First-principles data

* Mg4HfPt15 (space group P4/mmm): DFT-r2SCAN mean interband ε2 from 800 to 2500 nm 40
* Y3Au2In4 (space group C2/m): DFT-r2SCAN mean interband ε2 from 800 to 2500 nm 31
* BaPtBi3 (space group Pmn21): r2SCAN+rVV10 mean interband ε2 from 800 to 2500 nm 33
* NbV4N2 (space group C2/m): DFT-r2SCAN mean interband ε2 from 800 to 2500 nm 49
* Ba2Ru3B5 (space group C2): DFT-r2SCAN mean interband ε2 from 800 to 2500 nm 20
* PdAu6 (space group P4/mmm): DFT-r2SCAN mean interband ε2 from 800 to 2500 nm 26
* Ta3Pd7Au2 (space group I4/mmm): DFT-r2SCAN mean interband ε2 from 800 to 2500 nm 18
* Y3RhIr2Ga2Sn (space group Amm2): DFT-r2SCAN mean interband ε2 from 800 to 2500 nm 39